- 1T-SnS2, conduction electrons: PBEsol on HSE06 bands (remark: The power factor isn't converged with the carriers' mesh of wavevectors) drift mobility along the a axis at 300 K 67 cm² V⁻¹ s⁻¹, drift mobility along the c axis at 300 K 31 cm² V⁻¹ s⁻¹
- Rh-Ir compound RhIr8 [I4/mmm, no. 139]: r2SCAN CIE L* 89, a* 1, color parameter b* -1, CIELAB chroma C* 1
- Nb-Pd-Al compound Nb2PdAl3 [P6_3/mmc, no. 194]: r2SCAN r2SCAN electron-phonon resistivity at 300 K in the lowest-resistivity direction 8.50 μΩ cm
- SbAsP2 [R3m, no. 160]: r2SCAN+rVV10 modulus of the arsenic nuclear quadrupole coupling e²Qq/h 89.2 MHz, highest ν_NQR(As) 44.6 MHz
- calcium platinum boride (CaPt6B2) [P6/mmm, no. 191]: r2SCAN calculated bandgap 0.00 eV
- Dy2Ti3Si4 [P41212]: r2SCAN reflectivity for light of wavelength 450 nm 44 %, reflectivity for light of wavelength 550 nm 47 %, reflectivity for light of wavelength 633 nm 47 %, reflectivity for light of wavelength 650 nm 47 %
- MgTiCo4 [F-43m]: r2SCAN reflectivity for light of wavelength 450 nm 60 %, reflectivity for light of wavelength 550 nm 57 %, reflectivity for light of wavelength 633 nm 61 %, reflectivity for light of wavelength 650 nm 63 %
- Sr2Mn2O5 [Pbam], (010) surface, ending in half a plane of O over O and Mn: r2SCAN+U surface energy 1.19 J/m²
- Zn3Co2Fe12O24 [Imm2]: r2SCAN+U number of electrons in occupied 2p states per O atom 5.2, occupied O 2p band center relative to the valence band maximum -3.26 eV
- Cu2CdSiSe4 [I-42m, no. 121]: r2SCAN formation enthalpy -0.48 eV per atom
- cubic elpasolite Cs2LiLaBr6: r2SCAN+rVV10 ρ_calc 4.22 g/cm3, E_hull (compound itself excluded from the hull) 14 meV atom⁻¹, atomization energy per atom 3.74 eV per atom; vs measured: Cs2LiLaBr6 (elpasolite, Fm-3m): density = 4.1 g/cm³ (approximate value, Ce-doped)
- R-3m KLaS2(0001) on P63/mmc BN(0001): r2SCAN+rVV10 with HSE06 band edges VBM of the film relative to the substrate 3.12 eV, CBM of the film relative to the substrate 1.04 eV
- Ru2HfSi [Fm-3m]: r2SCAN band center of the strongest IR absorption 197 cm⁻¹, intensity of the strongest IR band 2528 km/mol, infrared intensity sum 4244 km/mol, maximum polar-mode LO frequency ω_LO 310 cm⁻¹
- Ag(110)/SiSe2(010) interface, coincidence cell 4: r2SCAN+rVV10 minimum atom–atom distance between film and substrate 2.71 Å, interfacial dipole 0.331 eV
- Ca-Mg-Ga compound Ca2Mg3Ga2 [C2/m, no. 12]: r2SCAN σ_abs/V for a small spherical nanoparticle in water at λ = 400–700 nm 21 μm²/μm³, σ_abs/V for a small spherical nanoparticle in water at λ = 700–1350 nm 3.9 μm²/μm³
- Ba2PtH6 [Cmce], holes: r2SCAN + spin-orbit coupling S (900 K, doping 1e+18 cm⁻³) 785 uV/K, S (900 K, doping 1e+19 cm⁻³) 586 uV/K, S (900 K, doping 1e+20 cm⁻³) 387 uV/K, S (900 K, doping 1e+21 cm⁻³) 182 uV/K
- Ga4AsP3 [P-43m, no. 215]: r2SCAN mean atoms-in-molecules (AIM) charge on Ga 0.88 e, mean atoms-in-molecules (AIM) charge on As -0.78 e, mean atoms-in-molecules (AIM) charge on P -0.91 e
- Tl2CaMgBr6 [R-3]: HSE06 calculated bandgap 4.70 eV
- chalcopyrite CuGaS2 [I-42d]: r2SCAN frequency of the highest phonon mode 390 cm⁻¹, highest long-wavelength LO phonon frequency ω_LO 390 cm⁻¹, average phonon frequency 217 cm⁻¹, Θ_D from the first moment of the phonon DOS 417 K, widest gap in the phonon density of states 56 cm⁻¹, vibrational energy at 0 K 40.4 meV atom⁻¹; vs measured: Debye temperature = 356 K (single crystal)
- Fe-Ga-Al compound Fe2Ga4Al [P4/mbm, no. 127]: r2SCAN stabilisation energy of spiral magnetic order with respect to the lowest-energy collinear order 0.0 meV per magnetic atom, magnitude of the spin-spiral wave vector q 0 ° per nm, canting angle from collinear alignment of the spin spiral's closest spins that rotate relative to each other 0.00 deg
- Na3SmMn3O3(AsO4)3 [P6_3/m, no. 176]: r2SCAN+U m_n* parallel to the (001) plane 5.0 mₑ, effective electron mass in the c direction 1.5 mₑ
- Co-Pt compound CoPt2 [Pnma, no. 62]: r2SCAN Co spin moment magnitude (with SOC) 2.25 μ_B, Pt spin moment magnitude (with SOC) 0.35 μ_B, total spin mag. moment incl. SO coupling 2.80 μB per formula unit
- GaGeAsS [P3m1, no. 156]: r2SCAN+rVV10 mean atoms-in-molecules (AIM) charge on Ga 0.99 e, mean atoms-in-molecules (AIM) charge on Ge 0.23 e, mean atoms-in-molecules (AIM) charge on As -0.32 e, mean atoms-in-molecules (AIM) charge on S -0.89 e
- barium magnesium tin germanide (Ba2Mg4Sn3Ge) [P-4m2, no. 115]: r2SCAN CIE L* 73, a* -3, color parameter b* -8, CIELAB chroma C* 9
- ScF3 [Pm-3m], electrons: HSE06 + spin-orbit coupling S (900 K, doping 1e+18 cm⁻³) -846 uV/K, S (900 K, doping 1e+19 cm⁻³) -648 uV/K, S (900 K, doping 1e+20 cm⁻³) -449 uV/K, S (900 K, doping 1e+21 cm⁻³) -252 uV/K
- cesium rubidium silver antimonide (CsRb2Ag3Sb2) [R-3m, no. 166]: r2SCAN+rVV10 modulus of the antimony nuclear quadrupole coupling e²Qq/h 77.1 MHz, highest ν_NQR(Sb) 23.1 MHz
- Nb-Au compound NbAu [P4/nmm, no. 129]: r2SCAN volume 17.8 Å^3/atom
- yttrium iridium boride (Y2Ir5B2) [R-3m, no. 166]: r2SCAN (remark: metallic, and in good metals electrons carry most of the heat) ratio of bulk to shear moduli (K/G) 2.24, longitudinal speed of sound 5.07 km s⁻¹, transverse speed of sound 2.68 km s⁻¹, mean sound velocity v_m 3.00 km s⁻¹, Debye temp. 362 K, κ_min 0.96 W/(m·K)
- Ca5C2Se [Cm]: HSE06 calculated bandgap 0.00 eV
- Y4AsSb2Se [Imma, no. 74], Imma order with 62% unlike pairs: PET-OMat-S (machine-learned potential) volume 27.2 Å^3/atom
- K4Pa3TaN8 [R-3m]: r2SCAN shifted to the HSE06 gap n(E ⊥ c) at 589 nm 2.76, real part of the refractive index for E ∥ c at 589 nm 2.21
- CdTe(111)B/SnSe(100) (Pnma) interface: r2SCAN+rVV10 work of separation (WoS) 0.226 J/m², minimum atom–atom distance between film and substrate 3.52 Å, interfacial dipole -0.0199 eV